formula & symmetry & theory & Debye temperature [K] \\
\hline
SmPd2Al3 & P6/mmm & HSEsol & 398 \\